Computed values

Calculations on defect chalcopyrite ZnGa2Se4 in I-4 with r2SCAN yield a crystal density of 5.10 g/cc, a formation energy with respect to competing phases of -26 meV per atom and an energy of cohesion of 3.24 eV per atom. In experiments on it, the density is 5.21 g/cm³ (defect chalcopyrite, structure uncertain).
With r2SCAN, we obtain for ilmenite-type MgSnO₃ a crystal density of 5.62 g/cc, a formation energy with respect to competing phases of 9 meV per atom and an energy of cohesion of 5.01 eV per atom.
Calculations on SrAlF₅ in C2/c with PBE yield a crystal density of 3.29 g/cc, a formation energy with respect to competing phases of 13 meV per atom and an energy of cohesion of 5.25 eV per atom.
Calculations on KTa₂S₄ in Pmm2 with r2SCAN+rVV10 yield a crystal density of 5.69 g/cc, a formation energy with respect to competing phases of -6 meV per atom, an energy of cohesion of 5.67 eV per atom and an electronic DOS g(EF) of 0.31 per eV per atom.
Calculations on RbCrF₄ in P4/mbm with r2SCAN+U yield a crystal density of 3.97 g/cc.
With r2SCAN, we obtain for Ba₂LuBiO₆ in R3̄ a crystal density of 8.09 g/cc, a formation energy with respect to competing phases of -98 meV per atom and an energy of cohesion of 5.45 eV per atom.
With r2SCAN+rVV10, we obtain for Ga(NH₂)F₂ in Cmc2₁ a crystal density of 3.48 g/cc, a formation energy with respect to competing phases of 26 meV per atom and an energy of cohesion of 3.98 eV per atom.
With r2SCAN+rVV10, we obtain for CsAlO2 in Fd-3m a crystal density of 4.80 g/cc, a formation energy with respect to competing phases of -167 meV per atom and an energy of cohesion of 5.40 eV per atom.
Calculations on TcPoS in F4̄3m with r2SCAN yield a crystal density of 8.15 g/cc, a formation energy with respect to competing phases of -118 meV per atom, an energy of cohesion of 4.30 eV per atom and an electronic DOS g(EF) of 0.11 per eV per atom.
Calculations on LiLu₂In in Fm3̄m with r2SCAN yield a crystal density of 8.18 g/cc, a formation energy with respect to competing phases of 26 meV per atom, an energy of cohesion of 3.45 eV per atom and an electronic DOS g(EF) of 0.62 per eV per atom.
Calculations on CsSrBr₃ in Cmcm with r2SCAN yield a crystal density of 3.86 g/cc and an energy of cohesion of 3.58 eV per atom.
With r2SCAN+rVV10, we obtain for KPdS₂ in C2/m a crystal density of 3.86 g/cc, a formation energy with respect to competing phases of 28 meV per atom and an energy of cohesion of 3.68 eV per atom.
Calculations on Zr₂CN in R3̄m with r2SCAN yield a crystal density of 6.88 g/cc, an energy of cohesion of 7.47 eV per atom and an electronic DOS g(EF) of 0.25 per eV per atom.
Calculations on Cs₂W₃O₉(TeO₃) in P6₃ with r2SCAN yield a crystal density of 6.45 g/cc, a formation energy with respect to competing phases of -10 meV per atom and an energy of cohesion of 5.61 eV per atom.
Calculations on Y2PdTe2 in P-3m1 with r2SCAN+rVV10 yield a crystal density of 5.61 g/cc, a formation energy with respect to competing phases of 438 meV per atom, an energy of cohesion of 4.64 eV per atom and an electronic DOS g(EF) of 0.13 per eV per atom.
Calculations on Li₃La₃TlIn₂ in P6̄2m with r2SCAN yield a crystal density of 5.80 g/cc, a formation energy with respect to competing phases of 34 meV per atom, an energy of cohesion of 3.03 eV per atom and an electronic DOS g(EF) of 1.04 per eV per atom.
With PBE, we obtain for Li2CrMoF8 in Cmmm a crystal density of 3.63 g/cc, a formation energy with respect to competing phases of 47 meV per atom and an energy of cohesion of 4.51 eV per atom.
Calculations on POBr₉ in P2₁/m with r2SCAN+D4 yield a crystal density of 3.47 g/cc.
With r2SCAN+U, we obtain for tetragonal LiMnO₂ a crystal density of 4.22 g/cc. Experiment gives LiMnO2 (orthorhombic, Pmmn) a density of 4.2 g/cm³.
Calculations on LaAgSb₂ in P4/nmm with r2SCAN yield a crystal density of 7.57 g/cc, a formation energy with respect to competing phases of -60 meV per atom, an energy of cohesion of 3.82 eV per atom and an electronic DOS g(EF) of 0.17 per eV per atom.
Calculations on YOBr in Pmmn with r2SCAN yield a crystal density of 4.14 g/cc and a formation energy with respect to competing phases of 63 meV per atom.
Calculations on MnCN₂ in P6₃/mmc with r2SCAN yield a crystal density of 3.47 g/cc, a formation energy with respect to competing phases of -9 meV per atom and an energy of cohesion of 5.41 eV per atom.
With r2SCAN, we obtain for Lu2O2(CN2) in P-3m1 a crystal density of 7.65 g/cc, a formation energy with respect to competing phases of -46 meV per atom and an energy of cohesion of 6.87 eV per atom.
Calculations on Sc₂MnCo₃ in R3̄m with PBE yield a crystal density of 6.46 g/cc, a formation energy with respect to competing phases of -18 meV per atom, an energy of cohesion of 4.85 eV per atom and an electronic DOS g(EF) of 1.02 per eV per atom.